{"compound": "PdF2-type MgF2", "system": "Sb_F center", "method": "r²SCAN, against HSE06's band edges", "defect donor level below the conduction band edge [eV]": 2.84, "energy of the defect's acceptor level (E_VBM = 0) [eV]": 7.13, "depth of the deepest CTL from the closest band edge [eV]": 4.30}
{"compound": "tetragonal ordered Hf0.75Ti0.25O2", "space_group": "#121", "system": "Tl_Hf center", "method": "r²SCAN, against HSE06's band edges", "defect donor level below the conduction band edge [eV]": 4.23, "energy of the defect's acceptor level (E_VBM = 0) [eV]": 0.93, "depth of the deepest CTL from the closest band edge [eV]": 0.93, "defect emission peak energy [eV]": 2.74, "classical energy barrier to non-radiative capture at the defect [eV]": 1.22}